{"compound": "Ba3PbMgUO9", "space_group": "P4/nmm", "method": "r2SCAN meta-GGA", "electron self-trapping energy [eV]": 0.08, "depth of the self-trapped electron's level [eV]": 0.83}
{"compound": "TlCd2O2(BO3)", "space_group": "Pbam", "method": "r2SCAN meta-GGA", "remark": "no self-trapped carrier was found", "electron self-trapping energy [eV]": 0.00}